DFT results

Co4Pt (space group I4/m), (110) slab, 8.0 Å slab by PBEsol+DMFT => γel 126.55 mJ/(mol K²)